Calculated properties

CoIn2 [Fddd] / PET-OMat-S (machine-learned potential) / unit-cell volume 895.7 Å³ / number of atoms in the cell 48
hexagonal SrAgSn [P6_3/mmc] / PBEsol / unit-cell volume (Z = 2) 159.5 Å³
cubic strontium stannate / PW91 / unit-cell volume 69.16 Å³ / number of formula units Z 1 / volume per atom 13.83 Å³
tetragonal Mo2RuCu [P4mm] / PBEsol / unit-cell volume (Z = 1) 55.84 Å³ / volume per atom 13.96 Å³